Simulation summary

formula & symmetry & functional & volume [Å³/atom] \\
\hline
Mg4Pt3Cd & P4/mmm & PET-OMat-S (machine-learned potential) & 17.0 \\
CrW$_2$ZrN$_2$ & P4mm, #99 & GGA-PBEsol & 11.8 \\